{"compound": "Au2Th3BaGe4", "space_group": "R-3m, #166", "method": "DFT (r2SCAN)", "total magnetic moment [μB/formula unit]": 0.00}
{"compound": "HfGa7In9Cu18EuO36", "space_group": "P3m1, #156", "method": "DFT (r2SCAN)", "remark": "the magnetic order is undecided", "total magnetic moment [μB per formula unit]": 6.56}
{"compound": "BeNiCoSi", "space_group": "P4/nmm, #129", "method": "DFT (r2SCAN)", "magnetic moment [μB/formula unit]": 0.73}
{"compound": "SnTc3", "space_group": "Pmmn, #59", "method": "DFT (r2SCAN)", "remark": "the magnetic order is undecided", "total magnetic moment per formula unit [μB]": 0.00}
{"compound": "ZnCu2Zr", "space_group": "Fm-3m, #225", "method": "DFT (PBE)", "magnetic moment per formula unit [μB]": 0.00}
{"compound": "GaNH3F3", "space_group": "Aem2, #39", "method": "HSE06+D3", "magnetic moment [μB per formula unit]": 0.00}
{"compound": "MoZrTi2S8", "space_group": "P2/m, #10", "method": "rVV10", "remark": "another spin order may be lower", "magnetic moment [μB/formula unit]": 0.81}
{"compound": "Rh3Cr", "space_group": "Pm-3m, #221", "method": "DFT (r2SCAN)", "remark": "other calculations of this phase find no net moment", "magnetic moment [μB/formula unit]": 1.64}
{"compound": "Li4In4Sn", "space_group": "I4/mmm", "method": "r2SCAN+rVV10", "magnetic moment per formula unit [μB]": 0.00}
{"compound": "VNbO4", "space_group": "Pmn2_1, #31", "method": "HISS", "remark": "another spin order may be lower", "net magnetic moment [μB/formula unit]": 2.00}
{"compound": "PuOI", "space_group": "P4/nmm, #129", "method": "rVV10", "remark": "other calculations of this phase find no net moment", "total magnetic moment [μB per formula unit]": 5.00}
{"compound": "InRhSc2", "space_group": "P4/mmm, #123", "method": "DFT (r2SCAN)", "magnetic moment per formula unit [μB]": 0.00}
{"compound": "HgIF", "space_group": "P4/nmm, #129", "method": "r2SCAN+D3", "M_tot per f.u. [μ_B]": 0.00}
{"compound": "LaFe2B6", "space_group": "Immm", "method": "DFT (r2SCAN)", "magnetic moment [μB per formula unit]": 0.00}
{"compound": "NiNpSi2", "space_group": "Cmcm, #63", "method": "DFT (r2SCAN)", "net moment per formula unit [μB]": 0.00}
{"compound": "Mn2BaNP", "space_group": "Cmcm, #63", "method": "hybrid DFT (HSE06)", "remark": "not the ground state; doubtful: the result may owe much to the strain of another method's geometry", "total magnetic moment [μB per formula unit]": 6.30}
{"compound": "BiPb2Ba", "space_group": "P4/mmm, #123", "method": "DFT (r2SCAN)", "total magnetic moment [μB per formula unit]": 0.00}
{"compound": "PdMg2Ca", "space_group": "Cmcm, #63", "method": "DFT (r2SCAN)", "net moment [μB/formula unit]": 0.00}
{"compound": "KLuSnO4", "space_group": "Pnma", "method": "DFT (r2SCAN)", "magnetic moment per formula unit [μB]": 0.00}
{"compound": "Zr4Te3", "space_group": "C2/m, #12", "method": "DFT (r2SCAN)", "magnetic moment [μB/formula unit]": 0.00}
{"compound": "NiZn2K3Na3O6", "space_group": "P31m, #157", "method": "DFT (r2SCAN)", "remark": "another spin order may be lower", "magnetic moment per formula unit [μB]": 3.08}
{"compound": "CoFe2P", "space_group": "I-4, #82", "method": "DFT (r2SCAN)", "total spin moment [μB per formula unit]": 6.01}
{"compound": "HgCs2I4", "space_group": "P2_1/m, #11", "method": "r2SCAN+rVV10", "total spin moment [μB/formula unit]": 0.00}
{"compound": "As2TeSe2", "space_group": "P21/c", "method": "DFT (r2SCAN)", "total spin moment per formula unit [μB]": 0.00}